Q: What does r2SCAN+rVV10 give for amorphous HfO2-TiO2 (molar ratio 71:29) (remark: a learned potential made the glass)?
A: The density is 7.995 g/cm³, the Young's modulus is 139.374 GPa, the mean coordination of the cations is 6.232, the mean bond length is 2.062 Å and the formation energy is -3.609 eV/atom.

Task: estimate the r2SCAN+rVV10 result for Ba2CdSiF2 (P63/mmc).
Answer: density 5.11 g/cm³, energy above competing phases 51 meV/atom and cohesive energy 4.35 eV/atom